DFT results

Co3Ni3Sn2 (#6) by HSE06 (remark: another spin order may be lower) → total spin moment 5.75 μB/formula unit
Ra2AmB6O12 (#148) by r2SCAN → total spin moment 7.00 μB/formula unit
Cu5MgO8 (#119) by r2SCAN+U → total spin moment 0.00 μB/formula unit
O'3-NaNiO2 by PBE0 (remark: in its own antiferromagnetic order) → total spin moment 0.00 μB/formula unit
Tm6CoBi2 (P-62m) by r2SCAN (remark: 4f moments left out) → total spin moment 3.1 μB/formula unit
PbHgF3 (#139) by HSE06 → total spin moment 0.00 μB/formula unit
Sc3Cu4Sn3 (P3m1) by r2SCAN → total spin moment 0.00 μB/formula unit
TlCoTe2 (P-3m1) by r2SCAN (remark: the magnetic order is undecided) → total spin moment 0.10 μB/formula unit
Mn3N2 (I4/mmm) by PBEsol (remark: other calculations of this phase find no net moment) → total spin moment 6.50 μB/formula unit
ZrSe3 (P21/m) by HSE06+D3 → total spin moment 0.00 μB/formula unit
TbCuC2 (#38) by PBEsol+U (remark: another spin order may be lower) → total spin moment 6.07 μB/formula unit
YAl26B54 (#191) by r2SCAN → total spin moment 0.00 μB/formula unit